DFT results

crystal & space group & case & method & remark & result \\
\hline
PbCl2-type CaF2 & - & La at the Ca position & r²SCAN with HSE06 band edges & further charges may be stable & no. of unpaired electrons for defect charge +1 0.00; no. of unpaired electrons for defect charge 0 1 \\
Zn2WO4 & C2/c & O vacancy, site 8f at 0.15 0.29 0.68 & r²SCAN with HSE06 band edges & - & no. of unpaired electrons for defect charge +2 0.00; no. of unpaired electrons for defect charge +1 1; no. of unpaired electrons for defect charge 0 0.00; no. of unpaired electrons for defect charge -1 1 \\
Na2HgO2 & I4/mmm & F at the O position & r²SCAN with HSE06 band edges & - & no. of unpaired electrons for defect charge +1 0.00; no. of unpaired electrons for defect charge 0 1; no. of unpaired electrons for defect charge -1 0.00 \\
karrooite (MgTi2O5) & - & N at the O position, 8f (0, 0.31, 0.06) & r²SCAN with HSE06 band edges & - & no. of unpaired electrons for defect charge +3 2; no. of unpaired electrons for defect charge +2 1; no. of unpaired electrons for defect charge +1 0.00; no. of unpaired electrons for defect charge -1 0.00 \\
Mg3Al2Si3O12 & Ia-3d & vacant Si site & r²SCAN with HSE06 band edges & further charges may be stable & no. of unpaired electrons for defect charge +2 0.00; no. of unpaired electrons for defect charge +1 1; no. of unpaired electrons for defect charge 0 0.00; no. of unpaired electrons for defect charge -2 2; no. of unpaired electrons for defect charge -3 1; no. of unpaired electrons for defect charge -4 0.00 \\
BaTi2O5 & Pnma & C at the O position, 4c site (0.33, 0.25, 0.07) & r²SCAN with HSE06 band edges & further charges may be stable & no. of unpaired electrons for defect charge +4 0.00; no. of unpaired electrons for defect charge +3 1; no. of unpaired electrons for defect charge +2 0.00; no. of unpaired electrons for defect charge -1 1; no. of unpaired electrons for defect charge -2 0.00 \\
Al2SbAs & P-4m2 & antisite Sb on the Al sublattice & r²SCAN+rVV10 with HSE06 band edges & - & no. of unpaired electrons for defect charge +2 0.00; no. of unpaired electrons for defect charge +1 1; no. of unpaired electrons for defect charge 0 0.00 \\
AlTaO4 & Pbcn & vacant O site, on the 8d position, fractional coordinates 0.23, 0.19, 0.08 & r²SCAN with HSE06 band edges & further charges may be stable & no. of unpaired electrons for defect charge +2 0.00; no. of unpaired electrons for defect charge +1 1; no. of unpaired electrons for defect charge 0 0.00 \\